DFT results

When YAlSe₃ [Pm, #6] is calculated with hybrid DFT (HSE06), the volume is 28 Å³/atom.